formula	symmetry	case	measured	method	calculated E_gap [eV]
KNaCmNbO5	P4/nmm	-	-	DFT-HSE06	4.19
copper(I) sulfide (Cu₂S)	Imm2	-	Cu2S (P21/c): band gap 1.2 eV (indirect)	DFT-HSE06	0.39
Pd3Sn	Pmmn	on the lattice of Cu3Sn	-	r2SCAN+SOC	0.00
C₄H₁₂BrP	P6₃mc	-	-	r2SCAN+rVV10	4.92